First-principles data

At the HSE06 level, tetragonal NaSn2F5 [P42/nbc] shows a calculated band gap of 4.47 eV.
At the PBEsol level, orthorhombic Pb3Ge2Si [Imm2] shows a calculated band gap of 0.00 eV.
At the HSE06 level, orthorhombic Sc3GaO6 [Cmc21] shows a calculated band gap of 5.84 eV.
According to HSE12s, rhombohedral Sc2Al3BN6 [R3] has a calculated band gap of 4.74 eV.
According to PBE0, tetragonal BaSrW2O8 [I-4m2] has a calculated band gap of 6.88 eV.
According to HSE06, monoclinic Ac(OH)2Br [P21/m] has a calculated band gap of 5.77 eV.
At the HSE06 level, V2SiO4 [Cmmm] shows a calculated band gap of 3.57 eV.
According to r2SCANh, triclinic K16PdTi15S40 [P1] has a calculated band gap of 2.02 eV.
At the HSE06 level, cubic YbSe2 [Pa-3] shows a calculated band gap of 1.50 eV.
At the revPBE0 level, Ga4Al2PSb5 [R3] shows a calculated band gap of 1.39 eV.
According to DD-PBE0+SOC, C18H12BrN3O3 [P-1] has a calculated band gap of 4.25 eV.
At the HSE12 level, orthorhombic V2MoO8 [Cmm2] shows a calculated band gap of 2.64 eV.
At the r2SCAN+rVV10 level, monoclinic PtIn2I8 [C2/m] shows a calculated band gap of 1.77 eV.
At the r2SCAN level, Mg6Cu2Zn [Immm] shows a calculated band gap of 0.00 eV.
At the r2SCAN level, cubic Zr4Ni7Ge6 [Im-3m] shows a calculated band gap of 0.00 eV.
At the HSEsol level, monoclinic Zr2Ti2Se3S5 [Cm] (remark: doubtful: the cells may differ in a second way, such as a distortion that only some of them made, so their differences needn't come from the stated change) shows a calculated band gap of 0.68 eV.
At the r2SCAN level, tetragonal Ta2TiAlN2 [P4/nmm] shows a calculated band gap of 0.00 eV.
At the HSE06 level, triclinic C16H12BrNO [P-1] shows a calculated band gap of 3.63 eV.
According to AM05, triclinic Al4SeS5 [P1] has a calculated band gap of 2.87 eV.
At the HSE06 level, triclinic Li2SrZrCl8 [P-1] shows a calculated band gap of 4.41 eV.
At the HSE06 level, orthorhombic Bi3SbS6 [Pmc21] shows a calculated band gap of 1.82 eV.
According to r2SCAN, monoclinic ScCoTiSi2 [C2/m] has a calculated band gap of 0.00 eV.
According to HSE06, tetragonal Pt5Ni2 [I4/mmm] (+1.5% strain along the [110] axis, no transverse cell relaxation) has a calculated band gap of 0.00 eV.
At the HISS+SOC level, tetragonal LaIr2Ga2 [I4/mmm] shows a calculated band gap of 0.00 eV.
At the PBEsol+SOC level, tetragonal FeNi3 [I4/mmm] (at the lattice parameters of FePd3) shows a calculated band gap of 0.00 eV.
According to HSE06, Y2O2(CN2) [P-3m1] has a calculated band gap of 5.20 eV.
At the r2SCAN level, triclinic Y2CP [P1] shows a calculated band gap of 0.00 eV.
At the OFR2 level, trigonal Y2Pt4CdGa [P-3m1] shows a calculated band gap of 0.00 eV.
At the r2SCAN+rVV10 level, Pt2PoSe3 [C2/m] shows a calculated band gap of 0.00 eV.
At the r2SCAN level, monoclinic Be2Zn2Te3Se [C2] shows a calculated band gap of 2.34 eV.
According to r2SCAN, Ba2Au5Ga3 [P-4m2] has a calculated band gap of 0.00 eV.
At the HSE06 level, NiRh4Ge2 [R-3m] shows a calculated band gap of 0.00 eV.